formula  symmetry  system  method  remark  result  expt.
Tb2O2Te  I4/mmm, No. 139  -  DFT-r2SCAN  -  highest polar LO phonon frequency 556 cm⁻¹  -
Sr4N2AtBr  R-3m, No. 166  -  r2SCAN+rVV10  -  energy separation between the two highest valence bands 0.00 eV  -
YMg11Zn  C2/m, No. 12  -  DFT-r2SCAN  -  average volume of yttrium atoms by Bader partitioning 22.8 Å3; average volume of magnesium atoms by Bader partitioning 14.8 Å3; average volume of zinc atoms by Bader partitioning 63.6 Å3  -
Cs5NiO2(O2)2  P-1  -  r2SCAN+U  the magnetic order is undecided  net magnetization 0.08 Bohr magnetons per atom  -
OsMo2Te4  P-1, No. 2  temperature: 600, bands: hse06, carriers: electrons, doping: 19  AMSET without the carriers' screening of phonons (r2SCAN's bands fitted to HSE06's, with spin-orbit coupling)  -  Seebeck coefficient calculated with AMSET at 600 K and an electron concentration of 10¹⁹ cm⁻³ -388 μV K⁻¹; peak n-type thermoelectric power factor S²σ at 600 K from AMSET 32.0 μW/(cm K²); maximum n-type power factor along the best axis at 600 K (AMSET) 39.4 μW/(cm K²); n-type power factor anisotropy at 600 K (AMSET, best-axis peak over worst-axis value at the same doping) 2.0; peak n-type ZT at 600 K with an assumed lattice thermal conductivity 1.35  -
BaHOBr  P63mc, No. 186  -  r2SCAN+D3(BJ)  doubtful  reciprocal of the direction-averaged inverse hole effective mass 1.997 m_e  -
tetragonal Pd4Se(100) on top of rhombohedral CaPdF6(01-12)  -  -  r2SCAN+rVV10  -  minimum distance across the interface d_min 2.13 Å; potential step due to the interface dipole -2.77 eV  -
Zr4N5  C2/m, No. 12  -  DFT-PBEsol  -  phonon-limited resistivity along the most conductive direction at 300 K 41.54 uOhm cm; electrical resistivity anisotropy ratio (max/min) 4.18; phonon-limited electrical resistivity at 77 K from the Ziman formula 5.41 uOhm cm; temperature coefficient of the phonon-limited resistivity at 300 K 0.459 % per K; τ_Drude(300 K) 8.7 fs; unscreened plasma energy ħω_p calculated with the PBEsol functional 2.83 eV  -
Fe4CoPt3  I4/mmm, No. 139  -  DFT-r2SCAN  -  ε2 at 0.5 eV excluding the intraband (Drude) term 38; ε2 at 0.75 eV excluding the intraband (Drude) term 29; ε2 at 1 eV excluding the intraband (Drude) term 21; ε2 at 1.25 eV excluding the intraband (Drude) term 22; ε2 at 1.5 eV excluding the intraband (Drude) term 25; ε2 at 2 eV excluding the intraband (Drude) term 25  -
Tl3Cd2UTe6  C2/m  -  r2SCAN+rVV10  -  formation energy per atom -0.52 eV per atom  -
FrAg2CuSe2  C2/m, No. 12  -  r2SCAN+rVV10  -  density-of-states mass of conduction electrons 0.68 m_e; effective density of states for electrons at T = 300 K 1.4e+19 cm⁻³; energy of the next conduction band above the lowest one 0.09 eV; valence-band hole effective mass 0.72 m_e; DOS effective mass m*_DOS (holes) 0.79 m_e; effective density of states for holes at T = 300 K 1.8e+19 cm⁻³  -
Ge3Si4C3  R3m, No. 160  -  PET-MAD-S 1.6 (machine-learned potential)  -  frequency of the lowest Γ-point optical mode (negative values denote imaginary frequencies) 40.28 cm⁻¹  -
Y2GaAlC  P4/mmm, No. 123  -  DFT-r2SCAN  -  formation energy per atom -0.58 eV per atom  -
HgIn4Bi4Se  R3m  -  rVV10  doubtful: it includes the strain energy of another functional's geometry  formation energy per atom 0.03 eV per atom  -
LiVMo2N4  Pnnm, No. 58  -  DFT-r2SCAN  -  max. atomic moment 1.41 Bohr magnetons; μ0M 0.00 T; energy of the lowest non-ferromagnetic order relative to the ferromagnetic state -16 meV per magnetic atom  -
SrLa4Se5  C2/m, No. 12  -  r2SCAN+rVV10  -  shear modulus μ 35.9 GPa; tensile modulus 91.7 GPa; negative ratio of transverse to axial strain 0.28; mass density 6.06 g/cm3; inverse volume compressibility 68.6 GPa; universal anisotropy index (5G_V/GR + KV/KR − 6) 2.4  -
Mg2Zr2N3  R-3m  -  r2SCAN+rVV10  -  mass density 4.92 g/cm3; energy above the lowest-energy combination of other phases 87 meV/atom; crystal binding energy relative to isolated atoms 5.74 eV per atom; density of states at the Fermi level 0.26 per eV per atom  -
hexagonal Zr3Al3C5(0001) on top of tetragonal AlInAs2(112) [zincblende (110)]  -  -  r2SCAN+rVV10  -  minimum distance across the interface d_min 2.45 Å; potential step due to the interface dipole -2.16 eV  -
MgCd4S5  I-4m2  -  BEEF-vdW  -  frequency of the lowest Γ-point optical mode (negative values denote imaginary frequencies) 34.98 cm⁻¹  -
PbH6C2P2O6  P63  -  r2SCAN+rVV10  -  interlayer sliding barrier 0.08 meV Å⁻²; interlayer slip barrier (harder-to-shear interface if there are two) 0.08 meV Å⁻²  -
Ho3Pt7Ge4  C2/m, No. 12  -  DFT-r2SCAN  -  mass density 14.52 g/cm3; energy above the lowest-energy combination of other phases 9 meV/atom; density of states at the Fermi level 0.39 per eV per atom  -
Ag2FeInO4  P-3m1, No. 164  -  r2SCAN+U  -  average volume of silver atoms by Bader partitioning 19.8 Å3; average volume of iron atoms by Bader partitioning 8.2 Å3; average volume of indium atoms by Bader partitioning 11.1 Å3; average volume of oxygen atoms by Bader partitioning 12.5 Å3  -
hexagonal Zn(0001) on top of rhombohedral Bi(0001)  -  -  r2SCAN+rVV10  -  work of separation 0.59 J m-2; minimum distance across the interface d_min 2.91 Å; contact potential difference (CPD) 0.08 eV  -
SrHf0.25Sn0.75O3  I4/mcm  random alloy  DFT-HSE06  The cell didn't keep the structure that is given, since the atoms of one kind of site moved 0.32 Å together, so its values are those of a distorted form  theoretical band gap with SOC 4.27 eV; theoretical minimum direct band gap 4.44 eV  -
PS3F  Pc  -  r2SCAN+rVV10 and r2SCAN  -  single-crystal elastic constant C11 28.3 GPa; single-crystal elastic constant C12 6.0 GPa; single-crystal elastic constant C13 2.5 GPa; single-crystal elastic constant C22 25.5 GPa; single-crystal elastic constant C23 8.5 GPa; single-crystal elastic constant C33 20.7 GPa  -
Cs2LiCu2Br6  C2/m, No. 12  -  r2SCAN+U+rVV10  -  V/N 30.0 Å³/atom  -
claudetite I (As2O3)  -  -  PET-MAD (a learned potential that was trained on r2SCAN), at its own relaxed structure and not DFT's  -  formation energy per atom -1.25 eV per atom  formation enthalpy -654.8 kJ/mol (monoclinic (claudetite), 298 K)
VP4O12  C2/m, No. 12  -  r2SCAN+U shifted to the HSE06 gap  -  direct-transition absorption onset at α = 1 × 10⁴ cm⁻¹ 3.33 eV; theoretical offset of the absorption onset above the band gap 0.37 eV; direct-transition absorption onset at α = 10 × 10⁴ cm⁻¹ 3.41 eV; α_direct at λ = 589 nm 0.00 per μm; ideal solar cell efficiency η (thickness L = 0.5 μm, direct absorption) 2.4 %  -
Hf(AsO4)F  C2/m, No. 12  -  DFT-r2SCAN  -  energy above the ground-state hull 0.0 meV/atom; crystal binding energy relative to isolated atoms 5.70 eV per atom; mass density 6.24 g/cm3; E_form (SOC) -2.626 eV per atom  -
SiO2–K2O–P2O5–Na2O glass (66.7 mol% SiO2, 20 mol% K2O, 10 mol% P2O5, 3.3 mol% Na2O)  -  -  r2SCAN+rVV10  a learned potential made the glass  Cahill-Pohl minimum thermal conductivity at 300 K 0.73 W m-1 K-1; high-temperature limit of the Cahill-Pohl minimum thermal conductivity 0.78 W m-1 K-1; longitudinal elastic wave speed 4.22 km s⁻¹; transverse sound velocity 2.38 km s⁻¹  -
MgTiMo(PO4)3  R3c, No. 161  -  r2SCAN+U  -  occupation n_2p per O atom 5.0; centre of gravity of the occupied O 2p states with respect to the top of the valence band -4.88 eV  -
tetragonal BiOI  P4/nmm  -  PET-OMAD, harmonic, on a structure that the potential relaxed and DFT didn't  without LO-TO splitting  maximum zone-center phonon frequency (no LO-TO splitting) 425 cm⁻¹  -